Within DFT-r2SCAN, Li2ZnO2 (space group Pc) is found to have a unit cell volume of 186.6 Å³ and a number of formula units Z of 4.

Within SevenNet-l3i5 (machine-learned potential), Mo2GeSn (space group P3m1) is found to have a volume of the conventional unit cell of 82.63 Å³, a number of atoms in the cell of 4 and a volume per atom of 20.66 Å³.